Computed values

Formula & Symmetry & Method & Reflectance at 450 nm [%] & Reflectance at 550 nm [%] & Reflectance at 633 nm [%] & Reflectance at 650 nm [%] \\
\hline
AsInN$_{2}$Zr$_{4}$ & P$\bar{6}$m2 & r²SCAN & 54 & 52 & 54 & 54 \\